Simulation summary

| compound | symmetry | method | highest phonon energy ħω_max [meV] |
|---|---|---|---|
| BaSrPd2In4 | Amm2 | DFT-r2SCAN | 20 |
| TiPt5Ga | P4/mmm | PBEsol+SOC | 34 |
| ordered Hf$_{0.25}$Zr$_{0.75}$C | No. 221 | PBEsol+SOC | 84 |
| Y$_3$GaSi$_3$ | No. 44 | DFT-r2SCAN | 50 |